Formula, Space group, Method, Total spin moment per formula unit [μB]
Tl2HfO3, P21, r2SCAN+rVV10, 0.00
Hf3VZn8, R3m, r²SCAN, 1.37
tetragonal intermetallic CaPb5, #123, r²SCAN, 0.00
rhombohedral calcium lanthanum manganese oxide (CaLa2MnO6), #148, r2SCAN+U, 0.00